DFT results

formula  symmetry  case  functional  result
NaZnP  P4/nmm  -  r²SCAN  volume 19 A^3/atom
Sr2Ag2BiSb  P-6m2  -  r²SCAN+rVV10  magnitude of C_Q(Bi) 277 MHz; highest NQR transition frequency for Bi 46.2 MHz; electric field gradient (EFG) V_zz at antimony nuclei -15.2 ×10²¹ V/m²; EFG asymmetry (Sb) 0.00; magnitude of C_Q(Sb) 199 MHz; highest NQR transition frequency for Sb 59.7 MHz
triclinic C14H10CdN6S2  P-1, no. 2  electrons  r²SCAN with spin–orbit coupling  thermoelectric power (TEP) at 900 K with doping of 1e+18 per cubic centimetre -721 μV/K; thermoelectric power (TEP) at 900 K with doping of 1e+19 per cubic centimetre -523 μV/K; thermoelectric power (TEP) at 900 K with doping of 1e+20 per cubic centimetre -323 μV/K; thermoelectric power (TEP) at 900 K with doping of 1e+21 per cubic centimetre -112 μV/K
rhombohedral MnPdTe6  R-3, no. 148  -  HSE  calculated VBM–CBM gap 0.0 eV